DFT results

formula & space group & system & functional & remark & result \\
\hline
YIrCoSi2 & I-4m2 & - & DFT-HSE06 & - & density of states within about 0.2 eV of the Fermi level 0.232 states/eV per atom; shear modulus (Hill average) 118.0 GPa; Young's modulus (Hill average) 288.7 GPa; elastic constant C11 320.7 GPa; elastic constant C12 109.9 GPa; elastic constant C13 102.8 GPa \\
ZrCoGe2Si2 & R3m & on the lattice of TiCoGe2Si2 & DFT-PBEsol & - & density of states within about 0.2 eV of the Fermi level 0.267 states/eV per atom; Drude plasma energy (mean over directions) 4.022 eV; Drude plasma energy (in the basal plane) 3.800 eV; Drude plasma energy (along c) 4.433 eV; resistivity times mean free path, ρλ (mean over directions) 18.51 10⁻¹⁶ Ω m²; resistivity times mean free path, ρλ (in the basal plane) 20.43 10⁻¹⁶ Ω m² \\
YZrPd$_2$Sb$_2$ & P$\bar{3}$m1, No. 164 & - & DFT-r2SCAN & - & density of states within about 0.2 eV of the Fermi level 0.531 states/eV per atom \\
ordered Ge$_{0.125}$Si$_{0.875}$ & R$\bar{3}$m, No. 166 & +2.4% biaxial strain in the (0001) plane, other dimensions held & DFT (LDA) & - & density of states within about 0.2 eV of the Fermi level 0.462 states/eV per atom; energy relative to the unstrained cell 13.42 meV/atom; mean in-plane stress, positive in tension 3.894 GPa \\
FePd2Cu & P4/mmm & (110) surface, 5.8 Å film & DFT-PBEsol & - & density of states within about 0.2 eV of the Fermi level 0.711 states/eV per atom; largest spin moment on one atom 3.230 μB \\
Sc$_2$RhPd & P4/mmm, No. 123 & (110) surface, 4.5 Å film & vdW-DF-cx & - & density of states within about 0.2 eV of the Fermi level 0.599 states/eV per atom \\
Sc$_2$RuNi & P4/mmm, No. 123 & - & PBEsol+SOC & - & density of states within about 0.2 eV of the Fermi level 0.374 states/eV per atom \\
Cu$_3$AsTe$_4$ & I$\bar{4}$2m, No. 121 & -1% uniaxial strain along [100] & DFT-HSE06 & - & density of states within about 0.2 eV of the Fermi level 0.140 states/eV per atom \\
ZrCuAg$_2$ & I$\bar{4}$m2, No. 119 & - & DFT-PBEsol & - & density of states within about 0.2 eV of the Fermi level 0.754 states/eV per atom; mean Fermi velocity 4.053 10⁵ m/s; shear modulus (Hill average) 27.78 GPa; Young's modulus (Hill average) 77.99 GPa; Drude plasma energy (mean over directions) 4.763 eV; resistivity times mean free path, ρλ (mean over directions) 10.11 10⁻¹⁶ Ω m² \\
MgSc$_2$CSn & P4/mmm, No. 123 & - & DFT-r2SCAN & - & density of states within about 0.2 eV of the Fermi level 0.110 states/eV per atom; shear modulus (Hill average) 83.66 GPa; Young's modulus (Hill average) 195.6 GPa; elastic constant C11 222.7 GPa; elastic constant C12 37.58 GPa; elastic constant C13 45.12 GPa \\
MgZrPt$_4$Ga$_2$ & Amm2, No. 38 & - & optPBE-vdW & - & density of states within about 0.2 eV of the Fermi level 0.355 states/eV per atom \\
LaIrGe3 & I4mm & - & optB88-vdW & - & density of states within about 0.2 eV of the Fermi level 0.292 states/eV per atom \\
CaIrPb$_2$ & Cmcm, No. 63 & +2% biaxial strain in the (001) plane, other dimensions held & DFT-PBEsol & - & density of states within about 0.2 eV of the Fermi level 0.526 states/eV per atom; energy relative to the unstrained cell 8.751 meV/atom; mean in-plane stress, positive in tension 2.790 GPa \\
TaPt$_5$ & Cmmm, No. 65 & - & DFT-PBEsol & - & density of states within about 0.2 eV of the Fermi level 0.732 states/eV per atom \\
Zn$_5$Ge & C2/m, No. 12 & - & vdW-DF3-opt1 & - & density of states within about 0.2 eV of the Fermi level 0.283 states/eV per atom \\
Ge9Sn & I-4 & +1.6% biaxial strain in the (001) plane, other dimensions held & GFN1-xTB (tight binding) & - & density of states within about 0.2 eV of the Fermi level 0.014 states/eV per atom; energy relative to the unstrained cell 5.951 meV/atom; mean in-plane stress, positive in tension 2.306 GPa \\
TaNb$_2$Ge$_2$ & P4/mbm, No. 127 & (100) surface, 6.8 Å film & r²SCAN+SOC & - & density of states within about 0.2 eV of the Fermi level 0.840 states/eV per atom \\
Mn$_2$As & - & (110) surface slab, about 8 Å thick & DFT-PBEsol & doubtful & density of states within about 0.2 eV of the Fermi level 0.703 states/eV per atom; spin polarisation near the Fermi level 42.46 %; largest spin moment on one atom 2.837 μB \\
Hg$_3$Cu$_7$ & C2/m, No. 12 & - & vdW-DF3-opt2 & - & density of states within about 0.2 eV of the Fermi level 0.278 states/eV per atom \\
MoNiAu2 & P4mm & (110) surface, 7.8 Å film & HSE12 & - & density of states within about 0.2 eV of the Fermi level 0.325 states/eV per atom \\
TiNiSi3 & Cmmm & - & DFT-r2SCAN & - & density of states within about 0.2 eV of the Fermi level 0.262 states/eV per atom \\
SrPtPb & P63/mmc & - & WC & - & density of states within about 0.2 eV of the Fermi level 0.494 states/eV per atom \\
V$_2$TiSi$_2$C$_5$ & P3m1, No. 156 & +1% biaxial strain in the (0001) plane & mBEEF & doubtful: the average over energy may be far from the value at the Fermi level itself, and can even change the other way & density of states within about 0.2 eV of the Fermi level 0.391 states/eV per atom \\
Y$_3$PtAg$_2$ & P4/mmm, No. 123 & - & WC & - & density of states within about 0.2 eV of the Fermi level 0.759 states/eV per atom \\